First-principles data

At the r²SCAN level, Nb₃VRu₄ (P4/mmm) shows an electric field gradient Vzz at V of 0.86 ×10²¹ V/m², a V quadrupolar asymmetry parameter ηQ of 0.00, a magnitude of e²qQ/h at the V site of 1.08 MHz and a highest ν_NQR(V) of 0.231 MHz.

According to r²SCAN, ErCuSn (P63/mmc) has an electric field gradient Vzz at Cu of 3.55 ×10²¹ V/m², a Cu quadrupolar asymmetry parameter ηQ of 0.00, a magnitude of e²qQ/h at the Cu site of 18.9 MHz, a highest ν_NQR(Cu) of 9.43 MHz, an electric field gradient Vzz at Sn of 4.00 ×10²¹ V/m² and a Sn quadrupolar asymmetry parameter ηQ of 0.00.

At the r2SCAN+rVV10 level, C₅H₁₄Cl₄N₃Sb (P1̄) shows an electric field gradient Vzz at Sb of -17.5 ×10²¹ V/m², a Sb quadrupolar asymmetry parameter ηQ of 0.12, a magnitude of e²qQ/h at the Sb site of 229 MHz and a highest ν_NQR(Sb) of 68.6 MHz.

At the r²SCAN level, CaNb4O6 (P4/mmm) shows an electric field gradient Vzz at Ca of 0.03 ×10²¹ V/m².